CrLiAsCl (P3m1); PBEsol+U (remark: another spin order may be lower); magnetic moment per formula unit: 3.20 μB
TaTiO4 (Cmmm); DFT-HSE06; magnetic moment per formula unit: 1.00 μB
ZnCuZr (Imma); DFT-r2SCAN; magnetic moment per formula unit: 1.30 μB
NbRhF8 (P2_1/c); r2SCAN+rVV10; magnetic moment per formula unit: 0.00 μB
CrNaTe2 (P-3m1); PBEsol+U+SOC (remark: other calculations of this phase find no net moment); magnetic moment per formula unit: 3.04 μB
Ti2MnBr6 (C2/m); r2SCAN+U; magnetic moment per formula unit: 0.00 μB
Ba2Si3Te2O12 (Fdd2); DFT-r2SCAN; magnetic moment per formula unit: 0.00 μB
cubic SnK2Br6; DFT-r2SCAN; magnetic moment per formula unit: 0.00 μB
IrNi15Ge4 (P4/mmm); DFT-r2SCAN; magnetic moment per formula unit: 4.81 μB
Mn5CuNa4O10 (P-1); r2SCAN+U; magnetic moment per formula unit: 0.00 μB
Ni2Ge3S3 (R-3); DFT-r2SCAN; magnetic moment per formula unit: 1.48 μB
ScSiB (P-6m2); r2SCAN+rVV10; magnetic moment per formula unit: 0.00 μB